First-principles data

Within DFT-r2SCAN, SrAg2VS4 [I222] is found to have a S NQCC (absolute value) of 8.66 MHz and a highest pure quadrupole resonance frequency of sulfur of 4.50 MHz.
Ti2RuAl3 [P63/mmc] was studied in DFT-r2SCAN, where its Ru NQCC (absolute value) equals 22.2 MHz, its highest pure quadrupole resonance frequency of ruthenium equals 6.67 MHz, its V_zz at the Al nucleus equals -1.75 ×10²¹ V/m², its η_Q(Al) equals 0.86, its Al NQCC (absolute value) equals 6.21 MHz and its highest pure quadrupole resonance frequency of aluminum equals 1.68 MHz.
Within r²SCAN+rVV10, RbBiMgTe3 [P21/m] is found to have a Bi NQCC (absolute value) of 98.4 MHz, a highest pure quadrupole resonance frequency of bismuth of 16.4 MHz, a V_zz at the Mg nucleus of -0.48 ×10²¹ V/m², a η_Q(Mg) of 0.92, a Mg NQCC (absolute value) of 2.30 MHz and a highest pure quadrupole resonance frequency of magnesium of 0.617 MHz.
SrScPd2Al [I-4m2] was studied in DFT-r2SCAN, where its Sc NQCC (absolute value) equals 18.1 MHz, its highest pure quadrupole resonance frequency of scandium equals 3.88 MHz, its V_zz at the Pd nucleus equals 12.9 ×10²¹ V/m², its η_Q(Pd) equals 0.30, its Pd NQCC (absolute value) equals 206 MHz and its highest pure quadrupole resonance frequency of palladium equals 60.9 MHz.
Within DFT-r2SCAN, LaMg2Ag2Sn2 [R-3m] is found to have a Mg NQCC (absolute value) of 2.12 MHz, a highest pure quadrupole resonance frequency of magnesium of 0.637 MHz, a V_zz at the Ag nucleus of 0.41 ×10²¹ V/m², a η_Q(Ag) of 0.00, a V_zz at the Sn nucleus of 3.37 ×10²¹ V/m² and a η_Q(Sn) of 0.00.
La5Cu2Al [I4/mcm] was studied in DFT-r2SCAN, where its Al NQCC (absolute value) equals 0.795 MHz and its highest pure quadrupole resonance frequency of aluminum equals 0.238 MHz.
Within DFT-r2SCAN, ScTi2Ta [P4/mmm] is found to have a Ti NQCC (absolute value) of 11.4 MHz, a highest pure quadrupole resonance frequency of titanium of 2.45 MHz, a V_zz at the Ta nucleus of 14.6 ×10²¹ V/m², a η_Q(Ta) of 0.00, a Ta NQCC (absolute value) of 1119 MHz and a highest pure quadrupole resonance frequency of tantalum of 240 MHz.
Ta2MnRh9 [P4/mmm] was studied in DFT-r2SCAN, where its Mn NQCC (absolute value) equals 2.24 MHz and its highest pure quadrupole resonance frequency of manganese equals 0.672 MHz.